DFT results

DFT-r2SCAN run on orthorhombic Zr2Fe3Ga4 [Fmmm] finished: energy of formation = -0.37 eV/atom
DFT-HSE06 run on chalcopyrite MgSiP2 [I-42d], O on P's site finished: transition level above valence band (+1/0) = 1.13 eV, transition level below conduction band (+1/0) = 0.87 eV, transition level above valence band (0/-1) = 1.64 eV, transition level below conduction band (0/-1) = 0.36 eV
DFT-HSE06 run on Cd2OTe [I-42d], +3% biaxial strain in the (001) plane, other dimensions held finished: energy relative to the unstrained cell = 16.98 meV/atom, mean in-plane stress, positive in tension = 3.574 GPa
DFT-r2SCAN run on monoclinic NaAlH3BP2O10 [C2/c] finished: energy of formation = -2.28 eV/atom
DFT-r2SCAN run on orthorhombic AgAu2Zn8 [Immm] finished: absorption of a small sphere in water (400 to 700 nm) = 11 μm²/μm³, absorption of a small sphere in water (700 to 1350 nm) = 2.4 μm²/μm³
DFT-PBEsol run on trigonal CoPd2In2 [P3m1] finished: net moment = 0.24 μB/atom
r2SCAN+rVV10 run on Ra3In2Bi4 [C2/m] finished: electrons per atom (filled shells, In 5s) = 1.3, band centre from the Fermi level (filled shells, In 5s) = -5.35 eV, electrons per atom (filled shells, In 5p) = 1.9, electrons per atom (filled shells, Bi 6s) = 1.8, band centre from the Fermi level (filled shells, Bi 6s) = -10.49 eV, electrons per atom (filled shells, Bi 6p) = 4.1
DFT-r2SCAN run on tetragonal HfIr2Ga [I4/mmm], under biaxial strain of -0.8% in the (001) plane finished: density of states within about 0.2 eV of the Fermi level = 0.218 states/eV per atom, mean Fermi velocity = 9.201 10⁵ m/s, energy relative to the unstrained cell = 2.200 meV/atom, mean in-plane stress, positive in tension = -2.768 GPa
r2SCAN+U run on triclinic Cs2RbV3F12 [P-1] finished: rms displacement along one axis at 0 K (Cs) = 0.052 Å, rms displacement along one axis at 0 K (Rb) = 0.050 Å, rms displacement along one axis at 0 K (V) = 0.042 Å, rms displacement along one axis at 0 K (F) = 0.070 Å
HISS run on InGa5B2Sb8 [R3m], -1% uniaxial strain along [11-20] finished: volume = 26.2 Å³/atom
HSE06 + spin-orbit coupling run on wurtzite-derived Zn3MoN4, holes in the valence band finished: highest power factor over relaxation time (with a coefficient of at least 100 microvolt per K, 300 K) = 4.7 ×10¹⁰ W/(m K² s)
DFT (LDA) run on GeSeTe [P3m1], sheet, 1 layer finished: cleavage energy = 0.30 J/m2